Computed values

crystal, space group, case, method, phonon thermal conductivity in the a direction inside one 100 nm grain [W/(m·K)], "single-grain lattice thermal conductivity κl (b axis, 100 nm grain) [W/(m·K)]", c-axis lattice thermal conductivity of a single 100 nm grain [W/(m·K)]
rhombohedral Ni5 O8, R-3m, at T = 300 K, r²SCAN+U, 21, 21, 5.5
chalcopyrite LiInSe2, -, at T = 300 K, r²SCAN+rVV10, 3.1, 3.1, 3.8
CsGdS2, R-3m, at 600 K, r²SCAN+rVV10, 1.6, 1.6, 0.96
tetragonal Ag1 Cd2 Ga1 Se4, I-42m, at T = 300 K, r²SCAN+rVV10, 1.0, 1.0, 0.94
monoclinic In1 S3 Si1, C2/m, at T = 300 K, r²SCAN+rVV10, 0.98, 5.1, 0.55
SrCu2O3, Cmmm, at 600 K, r²SCAN, 4.8, 3.1, 1.7
Nd2HfS5, Pnma, at 300 K, r²SCAN, 1.5, 2.5, 2.1
monoclinic Br1 C1 La1 N2, P2_1/m, at T = 600 K, r²SCAN, 2.1, 1.7, 1.3
rhombohedral Cs1 O2 Tl1, R-3m, at T = 300 K, r²SCAN, 3.2, 3.2, 1.8
monoclinic Ca2 Hf1 O6 Sn1, P2_1/c, at T = 600 K, r²SCAN, 2.6, 2.5, 2.6
beta-PrZnPO, R-3m, at T = 300 K, r²SCAN, 6.4, 6.4, 2.7
tetragonal As4 Hg1 Mg1 Sn2, I-4, at T = 300 K, r²SCAN+rVV10, 1.4, 1.4, 1.0
monoclinic Cu1 S2 Y1, P2/m, at T = 300 K, r²SCAN, 1.3, 2.2, 1.4
MgAs2O4, P42/mbc, at 300 K, r²SCAN, 3.2, 3.2, 7.1
BaSrCu2O4, Amm2, at 600 K, r²SCAN, 2.3, 1.2, 1.4
monoclinic Ba2 Bi2 O2 S3, C2/m, at T = 300 K, r²SCAN+rVV10, 1.0, 2.5, 0.85
monoclinic Ca3 Mn2 O14 Si4, C2/c, at T = 600 K, r²SCAN+U, 1.5, 1.6, 1.2
rhombohedral Ho1 O6 Rh1 Sr3, R-3c, at T = 600 K, r²SCAN, 1.9, 1.9, 3.2
CdI2-type NiO2, -, at T = 300 K, r²SCAN+U+rVV10, 140, 140, 2.2
tetragonal Gd2 O7 Si2, P4_12_12, at T = 600 K, r²SCAN, 1.9, 1.9, 2.2
SrZnV2O7, P21/c, at 300 K, r²SCAN, 1.4, 2.0, 1.5
trigonal O2 Pr2 Se1, P-3m1, at T = 600 K, r²SCAN, 5.1, 5.1, 3.4
Mo2Te3Se, P-6m2, at 600 K, r²SCAN+rVV10, 9.0, 9.0, 0.29
monoclinic Cu2 Hg1 Se2 Sn1 Te2, C2, at T = 300 K, r²SCAN+rVV10, 0.91, 1.2, 1.2